formula, symmetry, case, functional, result
NbF4, I4/mmm, -, r²SCAN+rVV10, rms displacement along one axis at 0 K (Nb) 0.036 Å; rms displacement along one axis at 0 K (F) 0.070 Å
BiCoO3, Pnma, "(100) surface, 10.9 Å film", CHGNet 0.3.0 (machine-learned potential), surface energy 0.3 J/m²
Ba3Ga4Ge4, C2/m, -, r2SCAN, colour CIELAB (L*) 74; colour CIELAB (a*) 0.00; colour CIELAB (b*) 0.00; colour CIELAB (C*) 0.00
SrEu4Mg, P4/mmm, -, PBEsol, energy of formation 0.0 eV per atom